Formula  Space group  Method  Result
Rh2B  Pbcn, no. 60  DFT (r2SCAN)  unit cell volume (Z = 4) 143.0 Å³; volume per atom 11.92 Å³
NbSiO4  P2, no. 3  MACE-MPA-0 (machine-learned potential)  conventional cell volume (18 atoms) 328.5 Å³
Sn4SSe2Te  I-4m2  PET-MAD-S 1.6 (machine-learned potential)  unit cell volume (16 atoms) 450.9 Å³; volume per atom 28.18 Å³
AlZn5Cu6  Cmmm, no. 65  DFT (r2SCAN)  unit cell volume 300.0 Å³; number of formula units Z 2